Computed values

Calculations on Pm15ScSe8O48 [P1] with HSE06 (remark: 4f levels left out) yield a calculated bandgap of 4.80 eV.
Calculations on C5H5CuN6O [P21/c] with r2SCAN+rVV10 yield an energy above the ground-state hull of 271 meV per atom, a cohesive energy (E_coh) of 4.80 eV per atom and a crystallographic density Dx of 2.11 g cm⁻³.
Calculations on Rb2Li2CaZnSe4 [C222] (+1.12% shear strain between [010] and [001]) with r²SCAN yield a softest optical mode frequency at q = 0 (negative if unstable) of 45.06 cm-1, an ε∞ (isotropic average) of 4.022 and an orientationally averaged refractive index in the long-wavelength limit of 2.006.
Calculations on PtI3Br [Cc] with r2SCAN+rVV10 yield a formation energy per atom of -0.20 eV per atom.
With r²SCAN, we obtain for TiNiRhAu [Pmmm] a calculated bandgap of 0.00 eV.
Calculations on TaCo5Ga4 [P4/mmm] with r²SCAN yield a bulk modulus K of 175 GPa.
Calculations on MgCd3Zn6S10 [Pm] with BLYP (remark: doubtful: it includes the strain energy of another functional's geometry) yield a formation energy per atom of -0.84 eV per atom.
With r²SCAN, we obtain for RhGa2Sn [Cmcm] a resistivity–mean free path product along the worst axis of 21.3 ×10⁻¹⁶ Ω m².